Calculated properties

crystal, symmetry, system, theory, remark, energy of formation [eV/atom]
Y6Mg5Zn, Cmmm, -, r²SCAN, -, -0.14
Nb2Se3, C2/m, -, r²SCAN, -, -1.00
tetragonal TiTaMn2Rh2Al2, P-4m2, -, r²SCAN, -, -0.58
tetragonal Ti3Mo2Pt, P4/mmm, -, r²SCAN, -, -0.43
monoclinic SrO4 (strontium superoxide), C2/c, -, vdW-DF2, -, -1.53
rhombohedral ScSnO2, R-3m, -, MS1, doubtful: it includes the strain energy of another functional's geometry, -2.57
cubic Be3As2 (beryllium arsenide), Ia-3, without spin polarization, r2SCAN+rVV10, -, -0.14
YInHfTe5, P3m1, -, r2SCAN+rVV10, -, -0.96
rhombohedral NaPaP2, R-3m, -, r²SCAN, -, -1.04
orthorhombic Ti5AuSn3, Ima2, -, r²SCAN, -, -0.41
monoclinic Cr3Pd7, C2/m, moments aligned ferromagnetically, r²SCAN, -, -0.12
CoAu4Ni2Cu, P4mm, -, PET-OMat-S (machine-learned potential), -, 0.09